Simulation summary

Within r2SCAN meta-GGA, Ba2ErSbO6 (space group Fm-3m) is found to have a Ba phonon band center of 100 cm^-1, an Er phonon band center of 153 cm^-1, a Sb phonon band center of 251 cm^-1 and an O phonon band center of 390 cm^-1.